1. Sn5AuIr4 (P4/mmm): PBEsol (remark: doubtful) c 16.86 angstrom
2. BiSbIn2O6 (R3): PBEsol (remark: doubtful) c 14.65 angstrom
3. KNa2Au3As2 (R-3m), Pb substituting for Na, 1 in 8: r2SCAN (remark: doubtful) c 19.61 angstrom
4. HgTe (P3_221), germanium at the mercury position, 1-in-12 replacement: HSE06 c 10.55 angstrom, average of the 2 shortest interatomic distances from the doping site 2.822 angstrom, ΔV_atom/V_atom -2.113 %